DFT results

Within r2SCAN meta-GGA, HfVSi (#129) is found to have a resistivity times mean free path along worst axis of 29.3 ×10⁻¹⁶ Ω m².

Within r2SCAN meta-GGA, VMn5Ga2 (I4/mmm) is found to have a unscreened plasma energy of free electrons of 3.52 eV, a least unscreened plasma energy over polarisations of 2.96 eV, a lowest plasmon of 15.05 eV, a plasmonic quality −ε1/ε2 at 633 nm of 0.03, a sunlight absorbed by an opaque piece of 45 % and a daylight through a 10 nm film of 25 %.

InB<sub>3</sub>O<sub>6</sub> (#72) was studied in r2SCAN meta-GGA, where its field gradient Vzz (In) equals 6.53 ×10²¹ V/m², its field gradient's asymmetry (In) equals 0.67, its quadrupole coupling size (In) equals 122 MHz and its highest NQR line (In) equals 19.6 MHz.

Sr<sub>8</sub>Pd<sub>3</sub>Pt<sub>2</sub> (#65) was studied in r2SCAN meta-GGA, where its width of hyperbolic range equals 0.00 eV and its mean interband ε2 from 800 to 2500 nm equals 31.